DFT results

Cs3Li2GeAsP2 in Cmcm, (100) surface | band alignment in G0W0 (on r2SCAN's bands) | surface G₀W₀ ionisation potential (IP) 3.73 eV | electron affinity χ of the lowest-energy surface from G_0W_0 1.73 eV